Simulation summary

Ni3N [P6322] was studied in DFT-r2SCAN, where its highest phonon energy equals 78 meV.

Within PBEsol on HSE06 bands+SOC, valence-band holes in Zn2TeSe [P-4m2] is found to have a highest phonon energy of 29 meV.

HfZr2N3 [P-3m1] was studied in PBEsol+SOC, where its highest phonon energy equals 66 meV.

ThCr2Si2-type SrCo2Si2 was studied in DFT-r2SCAN, where its highest phonon energy equals 50 meV.

Within DFT-r2SCAN, TmCu2Ge2 [I4/mmm] is found to have a highest phonon energy of 36 meV.

Within PBEsol on HSE06 bands+SOC, electrons in the conduction band of cadmium silicon diphosphide chalcopyrite is found to have a highest phonon energy of 62 meV.